[DFT-r2SCAN] orthorhombic CoNiPd4 in Amm2: cell volume (Z = 2) = 167.1 Å³
[OFR2] cubic CdHf3N4 in Pm-3m: cell volume = 94.30 Å³, number of atoms in the cell = 8
[DFT-r2SCAN] monoclinic Bi2MgO4 in C2/m: volume of the conventional unit cell (14 atoms) = 210.3 Å³, volume per atom = 15.02 Å³
[r²SCAN+D3(BJ)] hexagonal MoSeTe in P-6m2: unit cell volume (6 atoms) = 136.9 Å³
[DFT-r2SCAN] orthorhombic Rb3Al2(PO4)3 in Cmc2_1: volume of the unit cell = 1307 Å³, number of atoms in the cell = 80
[DFT-r2SCAN] orthorhombic CeRhAs in Pnma: unit cell volume = 243.1 Å³, number of formula units Z = 4, volume per atom = 20.26 Å³
[Stillinger-Weber (force field)] cubic Cd4Se3S in P-43m: volume of the unit cell = 215.6 Å³, number of formula units Z = 1
[DFT (LDA)] tetragonal ordered PbS0.5Se0.5 in P4/nmm: unit-cell volume (8 atoms) = 206.4 Å³
[LAK] trigonal WAlC2 in P3m1: unit cell volume = 51.26 Å³, number of atoms in the cell = 4, volume per atom = 12.82 Å³
[DFT-PBE] gray selenium (Se) (remark: doubtful: it relaxed to a cell whose proportions differ from the given one's by over 8%): conventional cell volume (3 atoms) = 89.83 Å³
[DFT-PBEsol] tetragonal HfZrTi2Mn2Ru2 in P-4m2: unit-cell volume = 117.9 Å³, number of formula units Z = 1, volume per atom = 14.74 Å³
[DFT-r2SCAN] orthorhombic In2SiO3 in Cmc2_1: cell volume V (72 atoms) = 1323 Å³
[DFT-r2SCAN] cubic HfMn3Co8Si4 in Pm-3m: cell volume (Z = 1) = 183.0 Å³
[DFT-r2SCAN] monoclinic Sr3In4Al2 in Cm: unit cell volume = 1016 Å³, number of atoms in the cell = 36
[rVV10] hexagonal Ni2Mo3O8 in P6_3mc: cell volume (26 atoms) = 292.0 Å³
[r²SCAN+rVV10] monoclinic La4B4Br5 in C2/m: conventional cell volume (Z = 4) = 1326 Å³, volume per atom = 25.50 Å³
[SevenNet-0 (machine-learned potential)] YTl2BiS4 in P2/m: unit cell volume = 218.6 Å³, number of atoms in the cell = 8, volume per atom = 27.33 Å³
[EAM (force field)] NiAl5 in C2/m: volume of the unit cell = 177.0 Å³, number of formula units Z = 2
[GFN1-xTB (tight binding)] hexagonal indium mononitride: unit-cell volume (4 atoms) = 69.66 Å³
[DFT-r2SCAN] MgCr2Te4 in Fd-3m: cell volume V (56 atoms) = 1572 Å³
[DFT-PBEsol] orthorhombic Rb2Na2MgZn3As4 in Fmm2: volume of the conventional unit cell = 1178 Å³, number of formula units Z = 4, volume per atom = 24.55 Å³
[DFT-PBEsol] monoclinic Ba2Sr6Ca in C2/m: cell volume = 939.7 Å³, number of atoms in the cell = 18, volume per atom = 52.20 Å³
[SevenNet-0 (machine-learned potential)] rhombohedral BiAlO3 in R3c: unit cell volume (hexagonal axes, 30 atoms) = 340.3 Å³, volume per atom = 11.34 Å³
[DFT-r2SCAN] La(HCO2)3 in R3m: unit cell volume (hexagonal axes) = 415.7 Å³, number of atoms in the cell = 39